Simulation summary

Ta<sub>2</sub>CSb<sub>2</sub> in R-3m was studied in r²SCAN+rVV10, where its E_above_hull equals 91 meV atom⁻¹, its cohesive energy (E<sub>coh</sub>) equals 6.33 eV atom⁻¹, its density of states at the Fermi energy equals 0.42 per eV per atom, its γ<sub>band</sub> equals 4.95 mJ/(mol K²), its D<sub>calc</sub> equals 10.46 g/cm³ and its heat of formation with spin-orbit effects included equals -0.340 eV atom⁻¹. Within r²SCAN+rVV10, Ca<sub>3</sub>Rh<sub>2</sub>Bi<sub>3</sub> in Cmcm is found to have an E_above_hull of 40 meV atom⁻¹, a cohesive energy (E<sub>coh</sub>) of 3.96 eV atom⁻¹, a density of states at the Fermi energy of 0.46 per eV per atom, a γ<sub>band</sub> of 8.80 mJ/(mol K²), a D<sub>calc</sub> of 7.87 g/cm³ and a heat of formation with spin-orbit effects included of -0.683 eV atom⁻¹. Within PBEsol+DMFT, Pd<sub>3</sub>CuO in Pm-3m is found to have a Sommerfeld parameter γ of 11.630 mJ/(mol K²). Within PBEsol+DMFT, La2CoLiC in P4/mmm (remark: doubtful: the k-mesh, or the interpolation on it, may be too coarse) is found to have a Sommerfeld parameter γ of 9.715 mJ/(mol K²). Within r²SCAN, CoBiSb in Pmn2<sub>1</sub> is found to have an E_above_hull of 136 meV atom⁻¹, a cohesive energy (E<sub>coh</sub>) of 3.11 eV atom⁻¹, a density of states at the Fermi energy of 0.33 per eV per atom, a γ<sub>band</sub> of 2.34 mJ/(mol K²), a D<sub>calc</sub> of 10.04 g/cm³ and a heat of formation with spin-orbit effects included of 0.100 eV atom⁻¹. Mg<sub>4</sub>PtSn in C2/c was studied in r²SCAN, where its E_above_hull equals 67 meV atom⁻¹, its cohesive energy (E<sub>coh</sub>) equals 3.06 eV atom⁻¹, its density of states at the Fermi energy equals 0.33 per eV per atom, its γ<sub>band</sub> equals 4.62 mJ/(mol K²), its D<sub>calc</sub> equals 5.20 g/cm³ and its heat of formation with spin-orbit effects included equals -0.424 eV atom⁻¹. SbTe<sub>2</sub> in Cmce was studied in r²SCAN+rVV10, where its E_above_hull equals 68 meV atom⁻¹, its cohesive energy (E<sub>coh</sub>) equals 2.64 eV atom⁻¹, its density of states at the Fermi energy equals 0.49 per eV per atom, its γ<sub>band</sub> equals 3.48 mJ/(mol K²), its D<sub>calc</sub> equals 6.63 g/cm³ and its heat of formation with spin-orbit effects included equals -0.037 eV atom⁻¹. Within PET-OMAD-S (machine-learned potential), L11 PtPd in R-3m is found to have a lowest zone-center optical phonon frequency (negative if imaginary) of 109.2 cm-1, a coefficient of linear expansion at 300 K averaged over the three principal axes of 11.47 ppm/K, a CTE perpendicular to c at 300 K of 9.704 ppm/K, a linear thermal expansion coefficient parallel to the c axis at 300 K of 15.00 ppm/K, a Grüneisen coefficient at a temperature of 300 K of 3.041 and a Cp (300 K) of 49.40 J/(mol K). Within r²SCAN, MnInAlS<sub>4</sub> in I-4 is found to have a S<sub>vib</sub> at 50 K of 22.4 J/(mol K), a S<sub>vib</sub> at 100 K of 65.1 J/(mol K), a S<sub>vib</sub> at 200 K of 142.1 J/(mol K), a S<sub>vib</sub> at 298 K of 200.9 J/(mol K), a S<sub>vib</sub> at 600 K of 315.0 J/(mol K) and a S<sub>vib</sub> at 1000 K of 401.8 J/(mol K). Within r²SCAN, Y<sub>2</sub>Pt<sub>2</sub>In in P4/mbm is found to have an E_above_hull of 31 meV atom⁻¹, a cohesive energy (E<sub>coh</sub>) of 5.59 eV atom⁻¹, a density of states at the Fermi energy of 0.59 per eV per atom, a γ<sub>band</sub> of 6.90 mJ/(mol K²), a D<sub>calc</sub> of 10.31 g/cm³ and a heat of formation with spin-orbit effects included of -1.158 eV atom⁻¹. Ni<sub>2</sub>Pt in Pnma was studied in r²SCAN, where its E_above_hull equals 23 meV atom⁻¹, its cohesive energy (E<sub>coh</sub>) equals 5.08 eV atom⁻¹, its density of states at the Fermi energy equals 0.69 per eV per atom, its γ<sub>band</sub> equals 4.86 mJ/(mol K²), its D<sub>calc</sub> equals 13.84 g/cm³ and its heat of formation with spin-orbit effects included equals -0.076 eV atom⁻¹. Ba<sub>3</sub>In<sub>2</sub>O<sub>5</sub>Se in P4/mmm was studied in r²SCAN, where its S<sub>vib</sub> at 50 K equals 50 J/(mol K), its S<sub>vib</sub> at 100 K equals 133 J/(mol K), its S<sub>vib</sub> at 200 K equals 264 J/(mol K), its S<sub>vib</sub> at 298 K equals 355 J/(mol K), its S<sub>vib</sub> at 600 K equals 535 J/(mol K) and its S<sub>vib</sub> at 1000 K equals 671 J/(mol K). Y<sub>2</sub>Ga<sub>9</sub>Al in P4/mmm was studied in r²SCAN, where its E_above_hull equals 103 meV atom⁻¹, its cohesive energy (E<sub>coh</sub>) equals 3.41 eV atom⁻¹, its density of states at the Fermi energy equals 0.38 per eV per atom, its γ<sub>band</sub> equals 10.7 mJ/(mol K²) and its D<sub>calc</sub> equals 6.20 g/cm³. Within PBEsol+DMFT, the TaFe(110) surface in Pm-3m (8.6 Å slab) is found to have a Sommerfeld parameter γ of 6.554 mJ/(mol K²). Nb<sub>2</sub>Se<sub>3</sub>S in P-3m1 was studied in r²SCAN+rVV10, where its E_above_hull equals 50 meV atom⁻¹, its cohesive energy (E<sub>coh</sub>) equals 5.14 eV atom⁻¹, its density of states at the Fermi energy equals 0.55 per eV per atom, its γ<sub>band</sub> equals 7.74 mJ/(mol K²) and its D<sub>calc</sub> equals 5.87 g/cm³. Co2GaGe2 in P-3m1 was studied in PBEsol+DMFT, where its Sommerfeld parameter γ equals 4.540 mJ/(mol K²).